Computed values

GaAl3PSb3 [R3m] / LDA / volume of the conventional unit cell (hexagonal axes): 634.9 Å³ / number of atoms in the cell: 24
Hg3Sb2S2Cl8 [C2/m] / rVV10 / volume of the conventional unit cell: 812.6 Å³ / number of formula units Z: 2
Ca-Mg-Ag compound Ca3Mg4Ag4 [Immm, no. 71] / r²SCAN / volume of the conventional unit cell (22 atoms): 531.7 Å³
rock-salt NSc / LDA / volume of the conventional unit cell: 86.52 Å³ / number of formula units Z: 4 / volume per atom: 10.82 Å³
Eu2S4Si [P2_1, no. 4] / GGA-PBE / volume of the conventional unit cell (14 atoms): 337.8 Å³
hafnium osmium arsenide HfOsAs [P-62m, no. 189] / r²SCAN / volume of the conventional unit cell (Z = 3): 146.2 Å³
GaBNSb [Cmm2] / r2SCAN+D3(BJ) / volume of the conventional unit cell (Z = 2): 143.6 Å³ / volume per atom: 17.95 Å³
FeGe2O4 [Imma, no. 74] / r2SCAN+U / volume of the conventional unit cell: 331.5 Å³ / number of formula units Z: 4